First-principles data

With r²SCAN, we obtain for AlCu2RhSc4 (No. 166) an elastic constant (C11) of 161 GPa, an elastic constant (C12) of 83.7 GPa, an elastic constant (C13) of 57.7 GPa, an elastic constant (C33) of 190 GPa, an elastic constant (C44) of 43.2 GPa and an elastic constant (C14) of -10.0 GPa.